Simulation summary

compound; space group; functional; remark; result
GaMn2Y6; #71; DFT (r2SCAN); -; "unit-cell volume (36 atoms) 960.8 Å³; volume per atom 26.69 Å³"
1T-PtSe2; P-3m1; DFT (LDA); doubtful: it relaxed to a cell whose proportions differ from the given one's by over 8%; unit cell volume (3 atoms) 59.34 Å³
AlGaTe3; #9; r2SCAN+rVV10; -; "volume of the unit cell (20 atoms) 628.6 Å³; volume per atom 31.43 Å³"
AlCr4; #12; HISS; -; "unit cell volume 115.4 Å³; number of formula units Z 2"